Calculated properties

When the Cu(100)–ML SnS2 interface is calculated with r²SCAN+rVV10 (remark: the sheet didn't stay whole), the unrelaxed work of separation is 4.199 J/m², the spacing is 1.681 Å, the work function of the contact is 4.624 eV and the change of vacuum level on adding the sheet is 1.188 eV.